compound & symmetry & case & functional & remark & result \\
\hline
Ca$_2$Mg$_3$Au$_2$Al & Cm, no. 8 & - & DFT-r2SCAN & - & elastic constant C$_{11}$ 70.9 GPa; elastic constant C$_{12}$ 43.8 GPa; elastic constant C$_{13}$ 27.2 GPa; elastic constant C$_{22}$ 69.0 GPa; elastic constant C$_{23}$ 50.3 GPa; elastic constant C$_{33}$ 80.1 GPa \\
perovskite-type CeRh$_3$B & - & - & DFT-r2SCAN & - & interband contribution to ε$_2$ at 3 eV 25; interband contribution to ε$_2$ at 5 eV 12 \\
CdSnBi2 & Fm-3m & - & DFT-r2SCAN & - & enthalpy of formation 0.2 eV per atom \\
PtS-type platinum(II) oxide & - & - & DFT-r2SCAN & - & product of resistivity and electron mean free path along the least favourable axis 192 ×10⁻¹⁶ Ω m² \\
TaNb3Ga2 & Cmmm & - & DFT-r2SCAN & - & Fermi-level density of states 0.52 per eV per atom \\
SrAgTe$_2$Se$_4$ & I$\bar{4}$2m, no. 121 & - & r²SCAN+rVV10 & - & width of the energy range where the principal components of Re ε differ in sign 0.18 eV; average imaginary part of the interband relative permittivity (800–2500 nm) 39 \\
Ca$_2$PdGa$_7$ & P$\bar{4}$m2, no. 115 & - & DFT-r2SCAN & - & width of the energy range where the principal components of Re ε differ in sign 0.00 eV; average imaginary part of the interband relative permittivity (800–2500 nm) 29 \\
Ti$_3$TaMn$_2$ & P4/mmm, no. 123 & - & DFT-r2SCAN & - & normalized volume derivative of the magnetic moment, (V/M)(dM/dV) 9.07; bulk modulus under hydrostatic loading 122 GPa \\
YAgGa$_2$ & Cmcm, no. 63 & - & DFT-r2SCAN & - & magnitude of e²qQ/h at the Ga site 10.5 MHz; highest Ga NQR frequency 5.25 MHz \\
GaPO$_2$S$_2$ & C2, no. 5 & - & DFT-r2SCAN & - & Raman shift Δν̃ of the most intense peak 308 cm^-1; percent area of the most intense Raman band 44; Raman efficiency (strongest line) 390 ×10⁻⁹ per cm per sr; Raman scattering efficiency integrated over the whole spectrum 880 ×10⁻⁹ per cm per sr; average high-frequency dielectric constant ε$_∞$ 3.66 \\
InGaTe$_2$ & I4/mcm, no. 140 & -1.5% uniaxial strain along [100] & BEEF-vdW & without LO-TO splitting & top zone-centre optical mode 214 cm^-1 \\
Ca$_4$MnTa$_3$N$_8$ & R$\bar{3}$m, no. 166 & - & DFT-r2SCAN & - & Ca 3d PDOS at E$_F$ (states/eV/Ca atom) 0.15; Mn 3d PDOS at E$_F$ (states/eV/Mn atom) 0.77; Ta 5d PDOS at E$_F$ (states/eV/Ta atom) 0.41; N 2p PDOS at E$_F$ (states/eV/N atom) 0.15 \\
Mg$_3$TeSe$_2$ & Cc, no. 9 & V$_{\mathrm{Te}}$ & DFT-HSE06 & - & ε(+2/0) − E$_v$ 1.82 eV; E$_c$ − ε(+2/0) 1.42 eV; ε(0/−1) − E$_v$ 3.14 eV; E$_c$ − ε(0/−1) 0.11 eV \\
Rh$_2$InAl & P4/mmm, no. 123 & - & DFT-r2SCAN & - & crystallographic density D$_x$ 9.72 g/cm^3; decomposition energy (negative if stable) 25 meV atom⁻¹; atomization energy per atom 5.03 eV per atom; Fermi-level density of states 0.30 per eV per atom \\
Mn$_2$GeS$_4$ & Pnma, no. 62 & at 600 K & DFT-r2SCAN & - & phonon thermal conductivity along the a axis 0.91 W/m·K; κ$_L$ along b 1.3 W/m·K; c-axis phonon thermal conductivity k$_{ph}$ 1.7 W/m·K \\
Sc$_{10}$O$_6$Se$_9$(1 1 $\bar{1}$) surface & C2/m, no. 12 & - & r²SCAN+rVV10 & - & surface formation energy 0.8 J m-2 \\